Within PET-MAD-S 1.6+D3(BJ) (machine-learned potential), CdHgZn2Se4 [Cm] is found to have a cell volume of 406.7 Å³ and a number of atoms in the cell of 16.
Rb3KTe4 [Pbam] was studied in r2SCAN+rVV10, where its cell volume equals 1216 Å³, its number of formula units Z equals 4 and its volume per atom equals 38.00 Å³.